First-principles data

| formula | symmetry | system | functional | substitution energy [eV] |
|---|---|---|---|---|
| monoclinic strontium orthogermanate | P2$_{1}$/c | Sn substitutional on Ge ($\mathrm{Sn_{Ge}}$), 1 in 4 | hybrid DFT (HSE06) | 1.93 |
| monoclinic indium antimony telluride | C2/m | Cl substitutional on Te ($\mathrm{Cl_{Te}}$), 1 in 10 | PET-OMat-S (machine-learned potential) | -1.19 |